Calculated properties

According to r2SCAN shifted to the HSE06 gap, tetragonal NdPaN₂Se (I4mm) has a real part of the refractive index at 589 nm with the electric field perpendicular to c of 3.23 and an index of refraction along c at a wavelength of 589 nm of 2.94.